Crystal, Symmetry, System, Theory, Remark, Result
Nb0.73La0.2Si0.07O2.27 glass, -, -, r²SCAN+rVV10, a learned potential made the glass, density 4.74 g/cm³
MoYGe3, P6_3/mmc, -, r2SCAN, -, elastic constant (C11) 181 GPa; elastic constant (C12) 120 GPa; elastic constant (C13) 77.2 GPa; elastic constant (C33) 197 GPa; elastic constant (C44) 66.1 GPa
Rh3Y2Ca2, R-3m, -, r2SCAN, -, elastic constant (C11) 105 GPa; elastic constant (C12) 50.9 GPa; elastic constant (C13) 50.2 GPa; elastic constant (C33) 64.1 GPa; elastic constant (C44) 38.6 GPa; elastic constant (C14) 15.3 GPa
ScYLa2O6, P1, -, vdW-DF3-opt1, -, volume 15.4 Å³/atom
ZrAuIn, F-43m, -0.75% biaxial strain in the (111) plane, HSE06, -, theoretical smallest direct gap 0.853 eV
In4Al2N3Sb3, P3m1, on the lattice of In4Al2N3As3, r2SCAN, -, density of states within about 0.4 eV of the Fermi level 0.217 states/eV per atom
TiZr3Se2Te6, P2/m, -1% equibiaxial strain in (001), rVV10, -, volume 29.0 Å³/atom
YCuZn6, R-3m, -, r2SCAN, -, interband ε2 (0.5 eV) 77; interband ε2 (0.75 eV) 72; interband ε2 (1 eV) 66; interband ε2 (1.25 eV) 37; interband ε2 (1.5 eV) 23; interband ε2 (2 eV) 12